Calculated properties

| Formula | Space group | Case | Functional | Result | experiment |
|---|---|---|---|---|---|
| monoclinic SnAlPt2 | P2_1/m | - | r2SCAN | energy above the hull (EAH) 76 meV/atom; cohesive energy 5.34 eV per atom; DOS at E_F 0.31 per eV per atom; γ_band 2.96 mJ/(mol K²); density 12.34 g cm⁻³; formation energy with SOC -0.751 eV per atom | - |
| tetragonal AgPt4Ni | P4/mmm | - | r2SCAN | energy above the hull (EAH) 33 meV/atom; cohesive energy 5.10 eV per atom; DOS at E_F 0.63 per eV per atom; γ_band 8.88 mJ/(mol K²); density 17.64 g cm⁻³; formation energy with SOC -0.051 eV per atom | - |
| monoclinic Zn2MgTe3 | Cc | - | r2SCAN+rVV10, harmonic | ω_max (r2SCAN) 276 cm^-1; phonon entropy at 298 K calculated with r2SCAN 239.4 J/(mol K); largest imaginary phonon frequency (r2SCAN, given as negative, 0 if none) 0 cm^-1; square root of the one-axis MSD of tellurium atoms at 0 K calculated with the r²SCAN functional 0.041 Å; Te phonon band center from r2SCAN 109 cm^-1; ⟨F⟩_Te (r²SCAN) 114 N/m | - |
| rhombohedral VAgO3 | R-3 | - | r2SCAN | isochoric heat capacity C_V at T = 50 K 22.5 J/(mol K); isochoric heat capacity C_V at T = 100 K 47.0 J/(mol K); isochoric heat capacity C_V at T = 200 K 79.0 J/(mol K); isochoric heat capacity C_V at T = 298 K 96.5 J/(mol K); isochoric heat capacity C_V at T = 600 K 115.5 J/(mol K); isochoric heat capacity C_V at T = 1000 K 121.0 J/(mol K) | - |
| orthorhombic Sn9Ir4Sc11 | Cmmm | - | r2SCAN | energy above the hull (EAH) 42 meV/atom; cohesive energy 5.02 eV per atom; DOS at E_F 0.45 per eV per atom; γ_band 25.7 mJ/(mol K²); density 7.76 g cm⁻³; formation energy with SOC -0.760 eV per atom | - |
| tetragonal ZnAgHf4 | P4/mmm | - | r2SCAN | energy above the hull (EAH) 0.0 meV/atom; cohesive energy 5.12 eV per atom; DOS at E_F 0.51 per eV per atom; γ_band 7.20 mJ/(mol K²); density 12.28 g cm⁻³; formation energy with SOC -0.156 eV per atom | - |
| cubic MnLu2Se4 | Fd-3m | - | r2SCAN+rVV10 | S_vib(50 K) 39.2 J/(mol K); S_vib(100 K) 107.1 J/(mol K); S_vib(200 K) 208.6 J/(mol K); S_vib(298 K) 273.7 J/(mol K); S_vib(600 K) 393.4 J/(mol K); S_vib(1000 K) 482.3 J/(mol K) | - |
| cubic Au2LaSr | Fm-3m | - | r2SCAN | energy above the hull (EAH) 51 meV/atom; cohesive energy 3.95 eV per atom; DOS at E_F 0.77 per eV per atom; γ_band 7.28 mJ/(mol K²); density 9.57 g cm⁻³; formation energy with SOC -0.816 eV per atom | - |
| Y2Be2FeSi2O10 | P21/c | - | r2SCAN+U | isochoric heat capacity C_V at T = 50 K 24 J/(mol K); isochoric heat capacity C_V at T = 100 K 92 J/(mol K); isochoric heat capacity C_V at T = 200 K 204 J/(mol K); isochoric heat capacity C_V at T = 298 K 277 J/(mol K); isochoric heat capacity C_V at T = 600 K 371 J/(mol K); isochoric heat capacity C_V at T = 1000 K 403 J/(mol K) | - |
| AuCu3-type UGe3 | - | - | r2SCAN | energy above the hull (EAH) 0.0 meV/atom; cohesive energy 4.59 eV per atom; DOS at E_F 0.76 per eV per atom; γ_band 7.16 mJ/(mol K²); density 9.98 g cm⁻³; formation energy with SOC -0.332 eV per atom | Sommerfeld coefficient 20.4 mJ/(mol K²), density 10.245 g/cm³ (Cu3Au type, X-ray), formation enthalpy -25.5 kcal/mol (298 K) |
| orthorhombic Cr2Ti4Ge5 | Ibam | double counting: fixed, bands: r2scan, kelvin: 600 | r2SCAN+DMFT at 600 K with a fixed double counting | magnetic-ion character at the poorer band edge in DMFT, set to 0 if gapless or if a wide band determines the gap 0.00 %; electronic heat capacity coefficient by DMFT 22.2 mJ/(mol K²) | - |
| PtV2S4Se2 | C2/m | on the lattice of PtNb2S4Se2 | PBEsol+DMFT | linear specific heat coefficient γ 5.049 mJ/(mol K²) | - |
| hexagonal Zr2Hf | P6/mmm | - | r2SCAN | energy above the hull (EAH) 0.0 meV/atom; cohesive energy 5.94 eV per atom; DOS at E_F 0.67 per eV per atom; γ_band 4.74 mJ/(mol K²); density 8.82 g cm⁻³; formation energy with SOC -0.032 eV per atom | - |
| Ni12P5 | I4/m | - | r2SCAN | energy above the hull (EAH) 0.0 meV/atom; cohesive energy 4.77 eV per atom; DOS at E_F 0.55 per eV per atom; γ_band 21.9 mJ/(mol K²); density 7.79 g cm⁻³ | density 7.64 g/cm³ (X-ray) |
| trigonal Ru2BaO6 | P-31m | - | r2SCAN | isochoric heat capacity C_V at T = 50 K 34.2 J/(mol K); isochoric heat capacity C_V at T = 100 K 72.9 J/(mol K); isochoric heat capacity C_V at T = 200 K 135.9 J/(mol K); isochoric heat capacity C_V at T = 298 K 171.9 J/(mol K); isochoric heat capacity C_V at T = 600 K 208.8 J/(mol K); isochoric heat capacity C_V at T = 1000 K 218.7 J/(mol K) | - |
| monoclinic Ba3B2Se6 | C2/m | - | r2SCAN+rVV10 | S_vib(50 K) 89 J/(mol K); S_vib(100 K) 198 J/(mol K); S_vib(200 K) 341 J/(mol K); S_vib(298 K) 434 J/(mol K); S_vib(600 K) 613 J/(mol K); S_vib(1000 K) 750 J/(mol K) | - |
| Hf8Ni4As3P | Cm | +0.75% biaxial strain in the (001) plane | PBEsol+DMFT | linear specific heat coefficient γ 28.03 mJ/(mol K²) | - |
| monoclinic Pt2VSe4Te2 | C2/m | - | PBEsol+DMFT | linear specific heat coefficient γ 66.276 mJ/(mol K²) | - |
| monoclinic InSr4Ge | C2/c | - | r2SCAN | energy above the hull (EAH) 63 meV/atom; cohesive energy 2.72 eV per atom; DOS at E_F 0.31 per eV per atom; γ_band 4.38 mJ/(mol K²); density 3.82 g cm⁻³ | - |
| tetragonal V2LaSi2C | P4/mmm | - | r2SCAN | energy above the hull (EAH) 41 meV/atom; cohesive energy 5.71 eV per atom; DOS at E_F 0.41 per eV per atom; γ_band 5.76 mJ/(mol K²); density 5.48 g cm⁻³ | - |
| monoclinic Au2IrRuLa6 | P2_1/c | - | r2SCAN | energy above the hull (EAH) 29 meV/atom; cohesive energy 5.03 eV per atom; DOS at E_F 0.80 per eV per atom; γ_band 18.9 mJ/(mol K²); density 8.26 g cm⁻³; formation energy with SOC -0.643 eV per atom | - |
| hexagonal AgCuCa | P-6m2 | - | r2SCAN | energy above the hull (EAH) 88 meV/atom; cohesive energy 3.09 eV per atom; DOS at E_F 0.37 per eV per atom; γ_band 2.64 mJ/(mol K²); density 5.47 g cm⁻³ | - |
| hexagonal NbHf3N4 | P-6m2 | - | PBEsol+DMFT | linear specific heat coefficient γ 7.728 mJ/(mol K²) | - |
| RbLiMoO4 | Cc | - | r2SCAN | isochoric heat capacity C_V at T = 50 K 43.4 J/(mol K); isochoric heat capacity C_V at T = 100 K 73.5 J/(mol K); isochoric heat capacity C_V at T = 200 K 111.3 J/(mol K); isochoric heat capacity C_V at T = 298 K 133.0 J/(mol K); isochoric heat capacity C_V at T = 600 K 159.6 J/(mol K); isochoric heat capacity C_V at T = 1000 K 168.7 J/(mol K) | - |
| trigonal VSn2S3Te3 | P3m1 | - | PBEsol+DMFT | linear specific heat coefficient γ 50.139 mJ/(mol K²) | - |
| monoclinic Sn4AuTe2Se | P2/m | - | r2SCAN+rVV10 | energy above the hull (EAH) 52 meV/atom; cohesive energy 3.42 eV per atom; DOS at E_F 0.31 per eV per atom; γ_band 5.84 mJ/(mol K²); density 7.65 g cm⁻³; formation energy with SOC -0.237 eV per atom | - |
| rhombohedral Cu2Ca2SrSi2 | R-3m | - | r2SCAN | energy above the hull (EAH) 45 meV/atom; cohesive energy 3.68 eV per atom; DOS at E_F 0.32 per eV per atom; γ_band 5.25 mJ/(mol K²); density 3.59 g cm⁻³ | - |
| tetragonal ordered In0.75Ga0.25Te | I-42m | - | r2SCAN+rVV10 | energy above the hull (EAH) 76 meV/atom; cohesive energy 2.98 eV per atom; DOS at E_F 0.03 per eV per atom; γ_band 0.14 mJ/(mol K²); density 6.19 g cm⁻³; formation energy with SOC -0.349 eV per atom | - |
| La2Cr4SiGe3C2 | I4mm | - | PBEsol+DMFT | linear specific heat coefficient γ 76.72 mJ/(mol K²) | - |
| rock-salt YSb | - | - | r2SCAN+rVV10 | isochoric heat capacity C_V at T = 50 K 19.8 J/(mol K); isochoric heat capacity C_V at T = 100 K 37.6 J/(mol K); isochoric heat capacity C_V at T = 200 K 46.4 J/(mol K); isochoric heat capacity C_V at T = 298 K 48.2 J/(mol K); isochoric heat capacity C_V at T = 600 K 49.4 J/(mol K); isochoric heat capacity C_V at T = 1000 K 49.8 J/(mol K) | - |
| monoclinic La6S5 | C2/m | - | r2SCAN+rVV10 | energy above the hull (EAH) 40 meV/atom; cohesive energy 5.91 eV per atom; DOS at E_F 0.57 per eV per atom; γ_band 14.7 mJ/(mol K²); density 5.49 g cm⁻³ | - |
| tetragonal CoCrVTa | I4/mmm | - | PBEsol+DMFT | linear specific heat coefficient γ 14.596 mJ/(mol K²) | - |